formula & space group & system & functional & remark & result & measured \\
\hline
ordered Ba$_{0.5}$Ca$_{0.5}$S & R$\bar{3}$m & - & r²SCAN+D4 & - & mean electronic relative permittivity 4.572; long-wavelength refractive index (mean over directions) 2.138; birefringence (extraordinary less ordinary index) 0.017 & - \\
Ga2Al2B3P7 & I-4m2 & - & GGA-PBEsol & doubtful & mean electronic relative permittivity 10.45; mean lattice thermal conductivity at 300 K 42.77 W/(m K); lattice thermal conductivity across the c axis at 300 K 53.14 W/(m K); mean lattice thermal conductivity at 300 K with a single isotope of each element 44.59 W/(m K); long-wavelength refractive index (mean over directions) 3.233 & - \\
BeZn2CdSe4 & P-42m & - & r²SCAN & - & mean electronic relative permittivity 6.237; long-wavelength refractive index (mean over directions) 2.497 & - \\
GaO & Imm2 & +1% uniaxial strain along [010] & BLYP & - & mean electronic relative permittivity 4.391; long-wavelength refractive index (mean over directions) 2.095 & - \\
ordered Al$_{2}$Sn$_{0.5}$Si$_{0.5}$Se & I$\bar{4}$ & - & r²SCAN & - & mean electronic relative permittivity 10.00; long-wavelength refractive index (mean over directions) 3.162 & - \\
Ba3Sb2O8 & R-3m & on the lattice of Ba3As2O8 & AK13 & - & mean electronic relative permittivity 3.466; long-wavelength refractive index (mean over directions) 1.862; birefringence (extraordinary less ordinary index) 0.068 & - \\
Y$_{3}$LuO$_{8}$ (yttrium lutetium oxide) & Cm & - & r²SCAN+D3(BJ)-ATM & - & mean electronic relative permittivity 3.898; long-wavelength refractive index (mean over directions) 1.974 & - \\
R-Nb2O5 & C2/m & -3% uniaxial strain along [001], other dimensions held & GGA-PBEsol & - & mean electronic relative permittivity 5.727; long-wavelength refractive index (mean over directions) 2.393 & unstrained Nb2O5 (B, C2/c): refractive index = 2.64 (at 632.8 nm) \\
BiInO$_{3}$ (bismuth indium oxide) & R$\bar{3}$ & - & r²SCAN & - & mean electronic relative permittivity 5.661; long-wavelength refractive index (mean over directions) 2.379; birefringence (extraordinary less ordinary index) -0.066 & - \\
Na2HgSe2 & I4/mmm & - & GGA-PBEsol & - & mean electronic relative permittivity 4.645; long-wavelength refractive index (mean over directions) 2.155; lowest optical phonon at the zone centre (negative if imaginary) -25.78 cm⁻¹ & - \\